Simulation summary

Q: What does DFT-PBEsol give for Mg2ZrPbO6 (R3) ((0001) in-plane biaxial strain of +1%)?
A: The energy relative to the unstrained cell is 2.019 meV/atom and the mean in-plane stress, positive in tension is 2.980 GPa.

Task: estimate the PET-OMAD-S (machine-learned potential) result for ZrTiTa2N4 (Pmm2) (-1% biaxial strain in the (001) plane).
Answer: energy relative to the unstrained cell 3.701 meV/atom and mean in-plane stress, positive in tension -5.710 GPa

Q: What does DFT-r2SCAN give for ZnSnGePAs (P1) (+1% biaxial strain in the (001) plane)?
A: The energy relative to the unstrained cell is 1.835 meV/atom and the mean in-plane stress, positive in tension is 1.324 GPa.